Simulation summary

With PET-OMat-S (machine-learned potential), we obtain for tetragonal Ta5Cr (P4/mmm, No. 123) a volume of the conventional unit cell of 103.0 Å³ and a number of atoms in the cell of 6.
Calculations on L21 TbPd2Sn with r2SCAN yield a conventional cell volume of 308.3 Å³, a number of atoms in the cell of 16 and a volume per atom of 19.27 Å³.